Crystal  Symmetry  Method  Result
CsS₃Sn  P1̄, No. 2  r2SCAN  conventional cell volume (Z = 2) 324.3 Å³
thallium antimony ditelluride  R3m, No. 160  PBEsol  conventional cell volume (hexagonal axes) 394.3 Å³; number of atoms in the cell 12
rock-salt scandium monoselenide  -  PBEsol  conventional cell volume (Z = 4) 157.6 Å³
ordered KCd₀.₅Zn₀.₅Sb  P6̄m2, No. 187  r2SCAN  unit cell volume (6 atoms) 198.8 Å³
Au₇Zn  Fm3̄m, No. 225  PET-OMAD-S (machine-learned potential)  conventional cell volume 531.4 Å³; number of formula units Z 4; volume per atom 16.60 Å³
Hf2ZnN  Cmcm  r2SCAN  unit cell volume (16 atoms) 238.7 Å³
N₂O₃Ti₄  Immm, No. 71  r2SCAN  unit cell volume (Z = 2) 189.0 Å³; volume per atom 10.50 Å³
Mg₂N₂Sr  P3̄m1, No. 164  r2SCAN  volume of the unit cell (5 atoms) 71.50 Å³
GaLaSi  P6̄m2, No. 187  r2SCAN-L  unit cell volume (3 atoms) 67.00 Å³
Cd₃PtSe₃Te  P4/mmm, No. 123  r2SCAN  cell volume V (Z = 1) 182.0 Å³
Ge₃Mn₂NiPd₃  Amm2, No. 38  PBEsol  volume of the conventional unit cell 251.0 Å³; number of atoms in the cell 18
Co3Rh2PtNi2  Cm  r2SCAN  unit-cell volume 197.0 Å³; number of atoms in the cell 16
HfZr2S3Se3  R3  rVV10  cell volume (hexagonal axes) 660.0 Å³; number of atoms in the cell 27
In2AsP  P3m1  GFN1-xTB (tight binding)  unit cell volume (4 atoms) 109.0 Å³; volume per atom 27.24 Å³
Al2TeO6  P42/mnm  HSE06  unit cell volume 172.3 Å³; number of formula units Z 2
Na3AuTe2  R-3c  r2SCAN+rVV10  volume of the conventional unit cell (hexagonal axes, 36 atoms) 1095 Å³; volume per atom 30.42 Å³
Ir5Bi  P21/m  r2SCAN  conventional cell volume 1126 Å³; number of atoms in the cell 60
ZrCl4  P2/c  LDA  unit-cell volume (10 atoms) 244.3 Å³; volume per atom 24.43 Å³
VCo  Pm-3m  PBEsol  cell volume V 23.32 Å³; number of atoms in the cell 2
tetragonal barium dioxide  -  HSE06  volume of the unit cell (Z = 2) 99.29 Å³; volume per atom 16.55 Å³
Ag₅Mg₃  Cmmm, No. 65  r2SCAN  cell volume 284.0 Å³; number of formula units Z 2; volume per atom 17.75 Å³
mercurous oxide  Pn3̄m, No. 224  PBE+U  unit cell volume (6 atoms) 146.3 Å³
8H-carborundum  -  PET-OMAD-S (machine-learned potential)  conventional cell volume 165.6 Å³; number of formula units Z 8
Cu₄NiPdSn₂  Pmm2, No. 25  PBEsol  volume of the unit cell (Z = 1) 111.2 Å³; volume per atom 13.90 Å³
iridium  -  r2SCAN  volume of the unit cell 57.22 Å³; number of atoms in the cell 4
Cs₂F₃O₈Rb₃Sr₂Ta₂  C2, No. 5  r2SCAN  cell volume V 956.8 Å³; number of atoms in the cell 40
GeMnN₅Si₂  Cm, No. 8  r2SCAN+rVV10  unit cell volume (Z = 2) 177.3 Å³
As₄B₂In₃Sb  R3m, No. 160  r2SCAN  volume of the unit cell (hexagonal axes) 706.9 Å³; number of atoms in the cell 30
BCaHO₃  P2₁/c, No. 14  MACE-MPA-0 (machine-learned potential)  volume of the unit cell 264.3 Å³; number of formula units Z 4
Cs2TeBr4I2  I4/mmm  PBEsol  cell volume 693.0 Å³; number of atoms in the cell 18
F₅K₂OSb  P3₁, No. 144  r2SCAN+rVV10  unit cell volume 404.7 Å³; number of atoms in the cell 27; volume per atom 14.99 Å³
AgGaPt₂  I4/mmm, No. 139  WC  cell volume V 121.6 Å³; number of atoms in the cell 8